DFT results

formula	symmetry	system	functional	remark	result
digold trioxide (Au2O3)	Fdd2, orthorhombic	Li interstitial (Li_i)	DD-RSH-CAM	further charges may be stable	E(+/0) - E_VBM 2.54 eV; donor ionization energy (+/0) 0.55 eV
Hg2GeO4	Fddd, orthorhombic	Ge-on-Hg antisite (GeHg)	r2SCAN+rVV10 with HSE06 band edges	further charges may be stable	E(2+/+) - E_VBM 2.11 eV; E_CBM - E(2+/+) 0.18 eV; donor ionization energy (+/0) 0.04 eV
HfZrO4	Pc	Mg on Hf's site, an ordered alloy	r2SCAN meta-GGA	the host may rearrange around Mg_Hf(0)	acceptor ionization energy (0/-) 0.01 eV
magnesium cadmium telluride Mg3CdTe4	P-4m2, tetragonal	H interstitial (H_i)	DD-RSH-CAM	-	E(+/-) - E_VBM 1.71 eV; E_CBM - E(+/-) 1.69 eV